[r2SCAN] BaSrPb2S4 (P2/m): mean distance between the sulfur site and the 6 closest atoms = 3.058 Å